First-principles data

Ca2Ni3Ge2 (Pmma) by r2SCAN => unit cell volume (14 atoms) 248.8 Å³
Ba3B19O7 (#31) by r2SCAN => unit cell volume 1161 Å³, number of atoms in the cell 116, volume per atom 10.01 Å³
FeCo4Pt5 (#47) by EAM (force field) => unit cell volume 128.7 Å³, number of formula units Z 1
TaW4Ru (#164) by MACE-MPA-0 (machine-learned potential) => unit cell volume (Z = 1) 95.98 Å³
InGe (#194) by PBEsol => unit cell volume (Z = 2) 94.25 Å³
La(N3)F2 (#11) by r2SCANh => unit cell volume (Z = 2) 193.3 Å³
SrRh2SbAs (#107) by r2SCAN => unit cell volume (Z = 2) 216.3 Å³
TlI (Fm-3m) by AM05 => unit cell volume 337.0 Å³, number of atoms in the cell 8
defect chalcopyrite CdAl2Te4 by PBEsol => unit cell volume (14 atoms) 443.5 Å³
ordered Si0.75Ge0.25O2 (#47) by PBEsol => unit cell volume 99.02 Å³, number of atoms in the cell 12
Co2AlSi3 (#224) by LDA => unit cell volume (12 atoms) 153.0 Å³
PtPdSi2 (#31) by r2SCAN => unit cell volume (Z = 2) 119.6 Å³